{"formula": "Ca5Sb2Te2", "sg": "Cmce", "case": "absolute temperature 300 K", "xc": "r2SCAN+rVV10", "median free path (heat carriers) [nm]": 16, "median speed (heat carriers) [km/s]": 2.2, "median lifetime (heat carriers) [ps]": 7.2}
{"formula": "Be2MgS3", "sg": "Cc", "xc": "DFT (r2SCAN)", "remark": "signs depend on the cell's orientation", "ions' part of the Pockels coefficient (r33) [pm/V]": -1.14, "ions' part of the Pockels coefficient (r11) [pm/V]": 0.67, "ions' part of the Pockels coefficient (r21) [pm/V]": -0.60, "ions' part of the Pockels coefficient (r62) [pm/V]": -0.57, "ions' part of the Pockels coefficient (r42) [pm/V]": 0.36, "ions' part of the Pockels coefficient (r51) [pm/V]": 0.35}
{"formula": "glassy 58SiO2·33CaO·9ZrO2", "xc": "r2SCAN+rVV10", "remark": "a learned potential made the glass", "electronic dielectric constant": 2.75, "static dielectric constant": 8.55}
{"formula": "AgF6RbRh", "sg": "P312", "xc": "DFT (r2SCAN)", "field gradient Vzz (Rb) [×10²¹ V/m²]": -1.84, "field gradient's asymmetry (Rb)": 0.00, "quadrupole coupling size (Rb) [MHz]": 5.94, "highest NQR line (Rb) [MHz]": 2.97, "field gradient Vzz (Ag) [×10²¹ V/m²]": 5.37, "field gradient's asymmetry (Ag)": 0.00}
{"formula": "Al6Ba2PdZn", "sg": "R-3m", "xc": "DFT (r2SCAN)", "interband ε2 (0.5 eV)": 39, "interband ε2 (0.75 eV)": 33, "interband ε2 (1 eV)": 22, "interband ε2 (1.25 eV)": 28, "interband ε2 (1.5 eV)": 26, "interband ε2 (2 eV)": 25}
{"formula": "Be2PCl", "sg": "I-42d", "xc": "hybrid DFT (HSE06)", "calculated least direct gap [eV]": 3.59}
{"formula": "alpha-O7V2Zn2", "xc": "DFT (r2SCAN)", "formation energy [eV per atom]": -2.2}
{"formula": "NiRh3", "sg": "Pm-3m", "case": "(111) surface plane, 4.3 Å thin film", "xc": "DFT-PBEsol", "mean distance to the nearest neighbour [Å]": 2.558, "distance between the film's outermost nuclei [Å]": 2.080, "shortest distance between two atoms [Å]": 2.558}
{"formula": "MgO15V6", "sg": "P1", "xc": "r2SCAN+U", "elastic constant (C46) [GPa]": -2.3, "elastic constant (C56) [GPa]": -10.0}
{"formula": "GaMgO4V", "sg": "P4_122", "xc": "r2SCAN + spin-orbit coupling", "orbital moments (spins along c, V) [μB]": -0.012, "orbital moments (spins along a, V) [μB]": -0.035}
{"formula": "CuRhSr", "sg": "Imma", "xc": "DFT (r2SCAN)", "density [g/cm³]": 7.60, "energy above competing phases [meV/atom]": 15, "cohesive energy [eV/atom]": 3.91, "states at Fermi level [per eV per atom]": 0.63}
{"formula": "BaF4Zn", "sg": "Cmc2_1", "case": "S_F, 4a position with (x, y, z) = (0, 0.08, 0.55)", "xc": "hybrid DFT (HSE06)", "remark": "further charges may be stable", "transition level above valence band (+3/+1) [eV]": 1.86, "transition level below conduction band (+3/+1) [eV]": 5.28, "transition level above valence band (+1/0) [eV]": 2.41, "transition level below conduction band (+1/0) [eV]": 4.73, "transition level above valence band (0/-1) [eV]": 2.95, "transition level below conduction band (0/-1) [eV]": 4.19}
{"formula": "ordered MgSe0.8S0.2", "sg": "Immm", "case": "Al_Mg, Wyck. 2a, frac. coords. 0 0 0, most defect-favoring growth limit", "xc": "r2SCAN with HSE06 band edges", "remark": "further charges may be stable", "formation energy with Fermi level in mid gap [eV]": 0.13}
{"formula": "AsBaPt2Sb", "sg": "P2_1/m", "case": "(100) surface plane, 9.4 Å thin film", "xc": "DFT-PBEsol", "density of states within about 0.2 eV of the Fermi level [states/eV per atom]": 0.451}
{"formula": "Hf2WTiO8", "sg": "Imm2", "xc": "PET-OMat-S (machine-learned potential)", "remark": "without LO-TO splitting", "highest zone-center phonon frequency [cm⁻¹]": 761}
{"formula": "orthorhombic GdO3V", "case": "bands: r2scan, kelvin: 600", "xc": "r2SCAN+DMFT on the frontier bands at 600 K", "instantaneous local moment along one axis by DMFT on the frontier bands [μB]": 1.99}
{"formula": "Hf2IrRu", "sg": "Fm-3m", "xc": "rev-vdW-DF2", "density of states within about 0.2 eV of the Fermi level [states/eV per atom]": 0.874, "mean Fermi velocity [10⁵ m/s]": 4.002, "elastic constant C11 [GPa]": 193.2, "elastic constant C12 [GPa]": 216.8, "elastic constant C44 [GPa]": 79.42}
{"formula": "HgRbTe2Tl", "sg": "P2/c", "xc": "r2SCAN+rVV10", "energy above hull [meV/atom]": 61, "cohesive energy [eV/atom]": 2.32, "density [g/cm³]": 6.51, "formation energy with spin-orbit coupling [eV/atom]": -0.526}
{"formula": "C7V8", "sg": "P4_332", "xc": "DFT (r2SCAN)", "bulk modulus [GPa]": 262}
{"formula": "I4MnNaRb", "sg": "P2_1/m", "xc": "r2SCAN+U+rVV10", "sizes of spin moments (with spin-orbit coupling, Mn) [μB]": 4.48}
{"formula": "GaO2Pt", "sg": "R-3m", "case": "(10-11) surface plane, a half layer of Ga termination above O", "xc": "DFT (r2SCAN)", "outer atoms move out from slab middle (Ga) [Å]": -0.08}
{"formula": "ordered Sc0.25Al0.75N", "sg": "P6_3mc", "xc": "DFT (r2SCAN)", "density [g/cm³]": 3.34, "cohesive energy [eV/atom]": 5.89}
{"formula": "AsF3O4Sn3", "sg": "R3", "xc": "DFT (r2SCAN)", "remark": "doubtful: two programs disagree under PBEsol", "hole mass (harmonic mean over directions) [m_e]": 4.358}
{"formula": "SrCuZn2F8", "sg": "Cmmm", "xc": "r2SCAN+U", "field gradient Vzz (Sr) [×10²¹ V/m²]": -7.40, "field gradient's asymmetry (Sr)": 0.90, "quadrupole coupling size (Sr) [MHz]": 54.6, "highest NQR line (Sr) [MHz]": 8.48, "field gradient Vzz (Cu) [×10²¹ V/m²]": -27.7, "field gradient's asymmetry (Cu)": 0.07}
{"formula": "N3OTi4", "sg": "Pm-3m", "xc": "DFT (r2SCAN)", "mean linear thermal expansion (1000 K) [ppm/K]": 10.3, "mean linear thermal expansion (1300 K) [ppm/K]": 10.5}
{"formula": "Mg2ZnS3", "sg": "Cmc21", "xc": "G0W0 with spin-orbit coupling", "calculated band gap [eV]": 4.9}
{"formula": "AlIn2Y", "sg": "P4/mmm", "xc": "PET-OMAD-S (machine-learned potential)", "lowest optical phonon at the zone centre (negative if imaginary) [cm⁻¹]": 98.77}
{"formula": "MgTi4Se8", "sg": "C2/m", "xc": "hybrid DFT (HSE06)", "sizes of the largest moments within atomic spheres (Ti) [μB]": 0.70}
{"formula": "CaMg4Sn2", "sg": "P4_2/mnm", "xc": "Eliashberg theory (on r2SCAN's linear response, with PBEsol's spin-orbit correction)", "Sommerfeld coefficient γ in r2SCAN, with any correction for spin-orbit coupling [mJ/(mol K²)]": 10.48, "superconducting temperature by anisotropic Eliashberg theory in r2SCAN, with any correction for spin-orbit coupling [K]": 1.6, "electron-phonon coupling λ": 0.56, "superconducting temperature by isotropic Eliashberg theory [K]": 1.4, "spread of the superconducting gap over the Fermi surface in r2SCAN, with any correction for spin-orbit coupling [%]": 33, "London penetration depth without defects in r2SCAN, with any correction for spin-orbit coupling [nm]": 87}
{"formula": "Ba2CaCr2CuF14", "sg": "C2/c", "xc": "hybrid DFT (HSE06)", "sizes of the largest moments within atomic spheres (Cr) [μB]": 2.40, "sizes of the largest moments within atomic spheres (Cu) [μB]": 0.82}
{"formula": "Cl8MgRb6", "sg": "Fm-3m", "xc": "DFT (r2SCAN)", "bulk modulus [GPa]": 17}
{"formula": "NiPtS4", "sg": "C2/m", "xc": "r2SCAN+rVV10", "reflectance (450 nm) [%]": 48, "reflectance (550 nm) [%]": 46, "reflectance (633 nm) [%]": 48, "reflectance (650 nm) [%]": 48}